First-principles data

Crystal  Space group  System  Theory  Remark  Result
AgAuIn₃Ni  I4/mmm  -  optPBE-vdW  -  calculated energy band gap 0.00 eV
Al₂NiPd₆  Fmmm  -  PBEsol+DMFT  -  calculated energy band gap 0.00 eV
FeN₃Sm₂  Immm  -  r2SCAN  -  CBM effective mass 0.43 mₑ
As₂CaCu₂  I4/mmm  -  r2SCAN  -  unscreened Drude plasma energy 4.00 eV; lowest principal unscreened plasma frequency 3.92 eV; lowest plasmon energy ħω_pl 15.29 eV; localised surface plasmon Q factor (−ε_1/ε_2) for 633 nm light 0.18; opaque-surface solar absorptance α_sol 52 %
magnesium orthogermanate (Mg₂GeO₄)  Pnma  oxygen-site vacancy (V_O), on the 8d position, fractional coordinates 0.16, 0.52, 0.27  r²SCAN with HSE06 band edges  further charges may be stable  zero-phonon line for electron capture in charge state +2 2.91 eV; reorganisation energy λ for electron capture by a centre of charge +2 2.24 eV; average vibrational quantum for electron capture by a centre of charge +2 14 meV; Huang–Rhys factor (lower bound) for electron capture in the +2 charge state 154.8; classical barrier height E_b for radiationless electron capture at defect charge +2 0.05 eV
CuPtRh₂  Cmmm  -  PET-MAD-S 1.6 (machine-learned potential)  -  Voigt–Reuss–Hill shear modulus 93.75 GPa; modulus of elasticity (Hill average) 246.5 GPa; Voigt-Reuss-Hill Poisson ratio ν_VRH 0.315; longitudinal wave velocity of the polycrystalline aggregate 4.971 km/s; polycrystalline transverse sound velocity 2.585 km/s; elastic Debye temperature θ_D 359.6 K
NbSe₂Te  P2/m  -  r²SCAN+rVV10  -  CIE L* 73; CIELAB a* 3; color parameter b* 15; CIE 1976 a,b chroma 16
FeNiSb₂Zr₂  R3m  -  r2SCAN  -  Fröhlich polaron constant α of conduction electrons 0.328; E_b (electron polaron) 12 meV; polaronic electron mass 0.97 mₑ; valence-band Fröhlich constant 0.364; hole polaron binding energy 13 meV; polaron-renormalised hole mass 1.2 mₑ
ClCsKO₂  Cm  -  PBEsol  -  softest optical mode frequency at q = 0 (negative if unstable) 53.41 cm^-1
AsBr₆NiTl  P312  -  r²SCAN+U+rVV10  -  ΔE_hull 60 meV atom⁻¹; crystallographic density D_x 4.84 g/cm^3; ΔH_f (incl. SOC) -0.568 eV/atom
Na3B3O4(OH)4  Cc  -  r2SCAN  -  mean Bader charge on sodium atoms 0.89 e; mean Bader charge on hydrogen atoms 0.62 e; mean Bader charge on boron atoms 2.42 e; mean Bader charge on oxygen atoms -1.55 e
bismuthinite (bismuth sulfide)  Pnma  bismuth-on-sulfur antisite (Bi_S), direct coordinates 0.21 0.25 0.31, Wyckoff symbol 4c  r²SCAN+rVV10 with HSE06 band edges  further charges may be stable  (1+/3+) defect level above the top of the valence band 1.09 eV; (1+/3+) defect level below the bottom of the conduction band 0.90 eV; (1−/1+) defect level above the top of the valence band 1.31 eV; (1−/1+) defect level below the bottom of the conduction band 0.68 eV
a-GeSbSe (atomic ratio Ge:Sb:Se = 31:36:33)  -  -  r²SCAN+rVV10  a learned potential made the glass  mass density ρ_m 5.35 g/cm^3
rhombohedral gadolinium oxyfluoride  -  -  r2SCAN  -  average Bader volume per Gd atom 14.2 Å^3; average Bader volume per O atom 14.3 Å^3; average Bader volume per F atom 12.9 Å^3
VₓCr₁₋ₓSi₂ (x = 0.222)  P6₂22  random solid solution  r2SCAN  -  average nearest-neighbor distance d(V–Si) 2.52 Å; average nearest-neighbor distance d(Cr–Si) 2.51 Å
Li₄O₅Se  C2/c  T = 600 K  r2SCAN  -  cubic anharmonicity of the forces at classical thermal amplitudes as a percentage of the harmonic term 22; Γ_4ph as a percentage of Γ_total for heat-carrying phonons 14; tunnelling contribution as a percentage of thermal conductivity 20
C4H12N12Na2O6  C2/m  -  r²SCAN+rVV10  -  b-axis hole effective mass 14 mₑ; hole effective mass at 20 degrees from the crystallographic a direction 27 mₑ
IrMnNiScY  Cm  -  r2SCAN  -  crystallographic density D_x 7.99 g/cm^3; formation energy with respect to competing phases 47 meV atom⁻¹; crystal binding energy relative to isolated atoms 5.21 eV/atom; DOS(E_F) 0.58 per eV per atom
SiTaV  P6̄2m  -  r2SCAN  -  site-resolved magnetic moment (Ta) -0.12 μ_B; site-resolved magnetic moment (V) 1.16 μ_B
F₂O₆P₂Te  P3̄  -  SevenNet-0+D3(BJ) (machine-learned potential)  -  softest optical mode frequency at q = 0 (negative if unstable) -74.44 cm^-1
MgV2O6  C2/m  -  rSCAN  doubtful  CBM effective mass 3.00 mₑ
BaLu2O4  Pnma  at 600 K  r2SCAN  -  cubic anharmonicity of the forces at classical thermal amplitudes as a percentage of the harmonic term 21; Γ_4ph as a percentage of Γ_total for heat-carrying phonons 9; tunnelling contribution as a percentage of thermal conductivity 15
C13H13ClCuN2O2  P-1  -  r²SCAN+rVV10  -  mean Bader charge on nitrogen atoms -1.33 e; mean Bader charge on hydrogen atoms 0.12 e; mean Bader charge on copper atoms 1.07 e; mean Bader charge on carbon atoms 0.24 e; mean Bader charge on oxygen atoms -1.19 e; mean Bader charge on chlorine atoms -0.65 e
P₂SrZn₂  I4/mmm  -  TM  -  volume per atom 19.4 Å^3/atom
Al₂Ge₂O₈Sr  P3̄  -  r2SCAN  -  phonon contribution to the Helmholtz free energy (T = 50 K) 79 meV atom⁻¹; phonon contribution to the Helmholtz free energy (T = 100 K) 77 meV atom⁻¹; phonon contribution to the Helmholtz free energy (T = 200 K) 68 meV atom⁻¹; phonon contribution to the Helmholtz free energy (T = 298 K) 53 meV atom⁻¹; phonon contribution to the Helmholtz free energy (T = 600 K) -29 meV atom⁻¹; phonon contribution to the Helmholtz free energy (T = 1000 K) -191 meV atom⁻¹
In2AlSb3  Cm  -  AM05  doubtful: it includes the strain energy of another functional's geometry  E_f -0.08 eV/atom
Hf₂IrRh  Cmcm  -  r2SCAN  -  resistivity × MFP, worst axis 59.8 ×10⁻¹⁶ Ω m²
Ag₂BiGaSe₄  I4̄  -  PET-MAD-S 1.6 (machine-learned potential)  without LO-TO splitting  highest-frequency Γ mode without LO–TO splitting 218 cm^-1
AgGa₃Sr₂Zn₄  P4̄m2  -  r2SCAN  -  reflectivity (450 nm) 56 %; reflectivity (550 nm) 65 %; reflectivity (633 nm) 61 %; reflectivity (650 nm) 60 %
Al₂MoV₅  I4/mmm  -  r2SCAN  -  E_f -0.21 eV/atom
CsSrF3  Pm-3m  (100) surface, ending in half a plane of CsF over SrF2  r2SCAN  -  height of occupied surface states above the valence-band maximum (VBM) 0.74 eV; mean tensile surface stress (τ_11 + τ_22)/2 0.3 N/m
Rb2CdFCl3  Immm  -  r²SCAN+D3(BJ)  -  calculated energy band gap 4.19 eV